## strontium dioxide (SrO₂) (space group C2/c)
r2SCAN results
1D u_rms(Sr) at 0 K: 0.040 angstrom
1D u_rms(O) at 0 K: 0.064 angstrom

## Al₂LiNaTe₄ (space group I-4)
r2SCAN+rVV10 results
1D u_rms(Na) at 0 K: 0.081 angstrom
1D u_rms(Li) at 0 K: 0.106 angstrom
1D u_rms(Al) at 0 K: 0.056 angstrom
1D u_rms(Te) at 0 K: 0.047 angstrom

## Ga₄CaBaO₈ (space group P-31m)
r2SCAN results
1D u_rms(Ba) at 0 K: 0.041 angstrom
1D u_rms(Ca) at 0 K: 0.046 angstrom
1D u_rms(Ga) at 0 K: 0.037 angstrom
1D u_rms(O) at 0 K: 0.064 angstrom

## BiYRb₂Se₄ (space group P2/m)
r2SCAN+rVV10 results
1D u_rms(Rb) at 0 K: 0.052 angstrom
1D u_rms(Y) at 0 K: 0.042 angstrom
1D u_rms(Bi) at 0 K: 0.037 angstrom
1D u_rms(Se) at 0 K: 0.044 angstrom

## ZnRb₄Sb₂ (space group R-3m)
r2SCAN+rVV10 results
1D u_rms(Rb) at 0 K: 0.062 angstrom
1D u_rms(Zn) at 0 K: 0.056 angstrom
1D u_rms(Sb) at 0 K: 0.051 angstrom

## K₂VO₆P (space group P2₁/c)
r2SCAN results
1D u_rms(K) at 0 K: 0.067 angstrom
1D u_rms(V) at 0 K: 0.046 angstrom
1D u_rms(P) at 0 K: 0.047 angstrom
1D u_rms(O) at 0 K: 0.069 angstrom

## silicon monotelluride (SiTe) (space group Cmc2₁)
r2SCAN+rVV10 results
1D u_rms(Si) at 0 K: 0.052 angstrom
1D u_rms(Te) at 0 K: 0.044 angstrom

## CoMg₅O₆ (space group C2/m)
r2SCAN+U results
1D u_rms(Mg) at 0 K: 0.047 angstrom
1D u_rms(Co) at 0 K: 0.038 angstrom
1D u_rms(O) at 0 K: 0.051 angstrom